Pt5Al (P-62m, no. 189), lattice fixed to that of Pt5In by HSE06 hybrid DFT => D(E) averaged from about 0.2 eV below to about 0.2 eV above EF 0.760 states/eV per atom
Sc4CO (P2/m, no. 10) by r2SCAN meta-GGA => crystal density 3.462 g cm⁻³, mean nearest-neighbour distance 2.241 Å, a 5.407 Å, b-axis length 3.296 Å, cell length c 5.597 Å, interaxial angle β in the conventional cell 91.99 °
TiSiO4 (I41/a, no. 88), under uniaxial strain of +4.5% in the [110] direction, other dimensions fixed by TASK => calculated direct gap Eg,dir 2.983 eV
SrIrPdGaSn (P4/nmm, no. 129) by r2SCAN meta-GGA => E_f -0.66 eV per atom